BaSrO2 (space group R-3m) by r²SCAN (remark: without LO-TO splitting) → highest zone-center phonon 411 cm⁻¹
Hf<sub>3</sub>Al<sub>3</sub>N (space group Fd-3m) by r²SCAN → reflectance (450 nm) 47 %, reflectance (550 nm) 46 %, reflectance (633 nm) 45 %, reflectance (650 nm) 45 %
2H-SiC (space group P63mc) by r²SCAN+rVV10 → magnetic moment 0.0 μB per atom
CaEu<sub>2</sub>IrO<sub>6</sub> (space group P2<sub>1</sub>/c) by r²SCAN → volume 13 Å³ per atom
MgSn<sub>2</sub>S<sub>4</sub> (space group Fd-3m) by r²SCAN+rVV10, for the best-conducting or the mean polarisation → energy of the lowest plasmon for the best-conducting or the mean polarisation 1.21 eV
Tb(SO<sub>4</sub>)(OH) (space group P2<sub>1</sub>/c) by r²SCAN (remark: 4f levels left out) → theoretical least direct gap slope with log volume -3.65 eV, hydrostatic bulk modulus 68.0 GPa
ordered CdGe<sub>0.5</sub>Si<sub>0.5</sub>As<sub>2</sub> (space group I-4) by r²SCAN → magnetic moment 0.0 μB per atom
Pt(001) on MgTiO<sub>3</sub>(10−14) by r²SCAN+rVV10 (remark: this method failed a lab check: a work of adhesion's change between two substrates) → work of separation 1.12 J/m², work of adhesion (at most twice the metal's surface energy) 1.12 J/m², contact angle 124 degrees
Ca<sub>2</sub>MgZn<sub>2</sub> (space group C2/c) by r²SCAN → field gradient Vzz (Ca) 1.47 ×10²¹ V/m², field gradient's asymmetry (Ca) 0.72, quadrupole coupling size (Ca) 1.45 MHz, highest NQR line (Ca) 0.294 MHz, field gradient Vzz (Mg) -0.59 ×10²¹ V/m², field gradient's asymmetry (Mg) 0.94
tetradymite (Bi<sub>2</sub>Te<sub>2</sub>S) (space group R-3m), Pb<sub>Bi</sub> defect, at the allowed chemical potentials that minimize its formation energy by r²SCAN+rVV10 with HSE06 band edges → formation energy with Fermi level at valence band top (charge 0) 0.65 eV, formation energy with Fermi level at valence band top (charge -1) 0.65 eV
Rb<sub>2</sub>AgF<sub>4</sub> (space group I4/mmm) by r²SCAN → magnetisation 0.087 T, spin polarisation at Fermi level -72 %
MnHBr<sub>4</sub> (space group P-1) by r²SCAN+U+rVV10 shifted to the HSE06 gap → refractive index at 589 nm (at 31° from c) 1.76, refractive index at 589 nm (at 32° from a) 2.30, refractive index at 589 nm (at 32° from b) 2.68
Ba<sub>5</sub>P<sub>4</sub> (space group Cmce) by r²SCAN and r²SCAN+rVV10 → highest polar longitudinal frequency 250 cm-1
BaPdP (space group P6<sub>3</sub>/mmc) by HSE → volume 24 Å³ per atom
TaNb12Al3 (space group Pmmm) by r²SCAN → reflectance (450 nm) 58 %, reflectance (550 nm) 61 %, reflectance (633 nm) 63 %, reflectance (650 nm) 63 %
BeO (space group P4<sub>2</sub>/mnm), +2.4% biaxial strain parallel to (100) by r²SCAN → energy relative to the unstrained cell 10.47 meV/atom, mean in-plane stress, positive in tension 9.944 GPa
Cl9 Cs3 Li2 U1 (space group P-3m1) by HSE → sizes of the largest moments within atomic spheres (U) 1.87 μB
ScPt<sub>2</sub>Ag (space group P4/mmm) by DFT-LDA → density of states within about 0.4 eV of the Fermi level 0.196 states/eV per atom
C14H18F6N2O2 (space group P-1) by r²SCAN+rVV10 → shear modulus 6.1 GPa, Young's modulus 16.1 GPa, Poisson ratio 0.32, density 1.68 g/cm³, hydrostatic bulk modulus 13.5 GPa, universal anisotropy index 3.2
CrMn<sub>2</sub>FeN (space group P4/mmm) by r²SCAN → mean interband ε2 from 800 to 2500 nm 25
Pb<sub>4</sub>BiSbBr<sub>2</sub> (space group P2/m) by PET-OMat-S (machine-learned potential) → shear modulus (Hill average) 11.24 GPa, Young's modulus (Hill average) 30.03 GPa, Poisson's ratio (Hill average) 0.336, longitudinal speed of sound in a polycrystal 2.422 km/s, transverse speed of sound in a polycrystal 1.203 km/s, elastic Debye temperature 122.6 K
LaBr<sub>3</sub>(10-11)/Ge(100) interface by r²SCAN+rVV10 → shortest distance across 2.69 Å
Ca<sub>2</sub>Ir<sub>4</sub>Ge<sub>3</sub>Sb (space group P-4m2) by r²SCAN → resistivity times mean free path along worst axis 31.2 ×10⁻¹⁶ Ω m²
ZrWV<sub>4</sub> (space group F-43m) by MACE-MPA-0 (machine-learned potential) → shear modulus (Hill average) 60.74 GPa, Young's modulus (Hill average) 165.0 GPa, elastic constant C11 259.5 GPa, elastic constant C12 160.6 GPa, elastic constant C44 69.72 GPa, Poisson's ratio (Hill average) 0.358